Crystal & Space group & System & Method & Remark & Result \\
\hline
V2MoTe2Se4 & P3m1 & - & DFT-HSE06 & - & computed band gap 0.0 eV \\
ferroelectric strontium bismuth tantalate & - & substitutional Ti on the Ta site, in the growth that favours it most & r2SCAN with HSE06 band edges & further charges may be stable & E$_{form}$ at the VBM (q = +1) 0.36 eV; E$_{form}$ at the VBM (q = -1) 2.19 eV \\
Ag$_5$TeSe$_2$ & I4/mmm & - & r2SCAN+rVV10 & - & ε$_2$ at 0.5 eV excluding the intraband (Drude) term 11; ε$_2$ at 0.75 eV excluding the intraband (Drude) term 5.2; ε$_2$ at 1 eV excluding the intraband (Drude) term 4.2; ε$_2$ at 1.25 eV excluding the intraband (Drude) term 7.7; ε$_2$ at 1.5 eV excluding the intraband (Drude) term 11; ε$_2$ at 2 eV excluding the intraband (Drude) term 9.5 \\
trigonal barium disilicide & - & -2.25% biaxial strain in the (11-20) plane & DFT-HSE06 & - & average DOS within approximately ±0.2 eV of the Fermi level 0.252 states/eV per atom; Fermi velocity averaged over the Fermi surface 6.205 10⁵ m/s \\
C$_{18}$H$_{14}$N$_4$O$_2$ & P-1 & - & r2SCAN+rVV10 & - & energy above the convex hull 193 meV atom⁻¹; cohesive energy 5.28 eV/atom; density 1.53 g/cm³ \\
CuGaTeS & Cc & substitutional F on the Te site, in the growth that favours it most & r2SCAN with HSE06 band edges & - & defect formation energy at mid-gap 1.68 eV \\
HfSn$_3$ & C222 & - & DFT-r2SCAN & - & density 9.41 g/cm³; signed distance to the hull of all other phases (positive above) 62 meV atom⁻¹; cohesive energy 4.17 eV/atom; total DOS at the Fermi energy 0.43 per eV per atom \\
BiIn$_2$GaS$_6$ & C2/c & - & r2SCAN+rVV10 & - & occupation n_6s per Bi atom 2.0; barycentre of the filled part of the Bi 6s band referenced to the valence band edge E$_v$ -9.79 eV; occupation n_6p per Bi atom 2.1; occupation n_5s per In atom 0.9; barycentre of the filled part of the In 5s band referenced to the valence band edge E$_v$ -6.19 eV; occupation n_5p per In atom 1.5 \\
Cs$_2$AgNbTe$_4$ & C2 & - & DFT-HSE06 & - & computed smallest direct band-gap energy E$_g$,dir 1.85 eV; computed band gap with SOC 1.57 eV \\
BaInSb & Pnma & - & DFT-HSE06 & - & computed band gap 0.0 eV \\
vanadium monoxide & Pmmn & - & r2SCAN+U & - & separation of the two highest valence bands in the VBM spin channel 0.00 eV \\
LaSnSe & P4/nmm & neutral Sn on the La site, 24-atom cell, from the pure elements & r2SCAN+SOC & doubtful: it includes the strain energy of another functional's geometry & formation energy 4.7 eV \\
MgB & Fmmm & - & DFT-r2SCAN & - & ε$_2$ at 3 eV excluding the intraband (Drude) term 19; ε$_2$ at 5 eV excluding the intraband (Drude) term 1.7 \\
Ta3Si & P42/n & - & DFT-r2SCAN & - & rms atomic displacement of tantalum per Cartesian direction at 298 K 0.058 Å; rms atomic displacement of silicon per Cartesian direction at 298 K 0.062 Å \\
Ta3W4Nb & Pmm2 & - & PET-OMAD-S (machine-learned potential) & - & lowest optical phonon frequency at Γ (imaginary shown as negative) 98.42 cm^-1 \\
Pt5PdZn4 & P4/mmm & (101) surface, 11.1 Å film & DFT-PBEsol & - & average DOS within approximately ±0.2 eV of the Fermi level 0.504 states/eV per atom \\